Simulation summary

crystal  symmetry  method  remark  total magnetization [μB per formula unit]
Hg4CdSe5  I-4m2  r2SCAN  -  0.00
D03-ordered triiron aluminide  -  HSEsol  -  8.38
tetragonal Rb2CuBr5  No. 107  r2SCAN+rVV10  -  0.00
tetragonal CuNiCo6Al4  No. 139  r2SCAN  doubtful: the cells may be in different spin or electronic states, so their differences needn't come from the stated change; another spin order may be lower  5.68
trigonal Sb4As2Te3  No. 164  r2SCAN+rVV10  -  0.00
orthorhombic MnFe2In3  No. 65  PBEsol  another spin order may be lower  7.64
Cu6Sn4Si6P12S  I-43m  r2SCAN  -  0.00
monoclinic Sc2Ge2TeF13  No. 14  r2SCAN+rVV10  -  0.00
rhombohedral trinickel tellurate  No. 146  r2SCAN+U  -  0.00
RbMn2AsTe  I4mm  r2SCAN+rVV10  -  0.00
monoclinic PdCrTe4  No. 10  r2SCAN+rVV10  other calculations of this phase find no net moment  2.77
rhombohedral NaSr6Nb(BO3)6  No. 148  r2SCAN  -  0.00
HgMn3STe3  Amm2  AM05  not the ground state  14.82
monoclinic Rh4Ni3  No. 8  v2-sregTM  -  3.28
In3AsP2  Cc  r2SCAN  -  0.00
Th6RuSi2  I4/mcm  r2SCAN  -  0.00
NaBa6Nb(BO3)6  R-3  r2SCAN+rVV10  -  0.00
rhombohedral NaCrVF6  No. 146  r2SCAN  -  0.00
cubic Co5O8  No. 216  r2SCAN  -  5.00
tetragonal CaMnSi  No. 129  r2SCAN  -  0.00
cubic Na4Ga3Ti3O12Cl  No. 218  r2SCAN  -  0.00
TaWIr3Co3  Amm2  HSE06  another spin order may be lower  3.19
A15 Ti3Ir  -  PBEsol  -  0.00
CuInMo2O8  C2/c  r2SCAN  -  0.00
orthorhombic ZnSnN2  Pna21  r2SCAN+rVV10  -  0.00
cubic NaBaSi2O6  No. 225  r2SCAN  -  1.0
tetragonal AlNiPt2  No. 123  optB86b-vdW  -  0.57
orthorhombic K2LiAlN2  No. 72  r2SCAN  -  0.00
tetragonal potassium bromoplatinite  No. 123  r2SCAN  -  0.00
hexagonal BaAuSb  No. 194  r2SCAN  -  0.00
tetragonal TbTeF  No. 129  LDA  another spin order may be lower  5.95
trigonal FeCoNi  No. 156  LDA  another spin order may be lower  4.21